DFT-r2SCAN run on RbMnCrS₂ (Cccm) finished: unit cell volume (Z = 4) = 444.2 Å³
optB88-vdW run on KAgCdS₂ (P2/c) finished: cell volume V (Z = 2) = 256.2 Å³, volume per atom = 25.62 Å³
DFT-r2SCAN run on ThPuP2 (R-3m) finished: unit cell volume (hexagonal axes) = 293.9 Å³, number of formula units Z = 3
PET-OMat-S (machine-learned potential) run on Sc₃HfZr₂Ru₃Ir₃ (Imm2) finished: unit cell volume (Z = 2) = 411.1 Å³, volume per atom = 17.13 Å³
SevenNet-l3i5 (machine-learned potential) run on Na₂TlPS₄ (I4̄2m) finished: volume of the conventional unit cell = 412.0 Å³, number of formula units Z = 2
DFT-PBEsol run on Ti2N (P-31m) finished: cell volume = 107.2 Å³, number of formula units Z = 3
DFT-r2SCAN run on CaY2Zr2C3 (P63/mmc) finished: unit cell volume = 310.2 Å³, number of formula units Z = 2, volume per atom = 19.39 Å³
DFT-PBEsol run on Sr₂Au₂Sb (Immm) finished: volume of the conventional unit cell (10 atoms) = 266.0 Å³
r²SCAN+rVV10 run on PtIn₆Ge₂O₉ (Fm3̄m) finished: unit cell volume = 1020 Å³, number of atoms in the cell = 72, volume per atom = 14.16 Å³
SCAN run on LiNbOsSi (F4̄3m) finished: unit-cell volume = 217.9 Å³, number of atoms in the cell = 16
DFT-r2SCAN run on Na₂CuFe₂O₆ (C2) finished: unit-cell volume (Z = 2) = 242.0 Å³
DFT-r2SCAN run on CsMg₃ZnSbAs₂ (Pmm2) finished: volume of the conventional unit cell = 222.0 Å³, number of atoms in the cell = 8